First-principles data

PuRb₂Br₄F₂ in C2/m, No. 12 by r2SCAN+rVV10 => mean electron effective mass 21.00 m_e
hafnium titanium silver germanide (HfTiAg₂Ge₄) in P4mm, No. 99 by DFT (r2SCAN) => states at the Fermi level per eV per atom of its element (Hf 5d) 0.63, states at the Fermi level per eV per atom of its element (Ti 3d) 1.07, states at the Fermi level per eV per atom of its element (Ag 4d) 0.066, states at the Fermi level per eV per atom of its element (Ge 4s) 0.021, states at the Fermi level per eV per atom of its element (Ge 4p) 0.25
Y-Mn-Al compound YMnAl₃ in Pnma, No. 62 by DFT (r2SCAN) => net magnetic moment 0.6 μB/atom
thallium dysprosium chloride (TlDyCl₄) in C2/c, No. 15 by r2SCAN+rVV10 (remark: with a line 70% as strong at 283 cm⁻¹) => strongest Raman line between 120 and 400 cm⁻¹ 134 cm⁻¹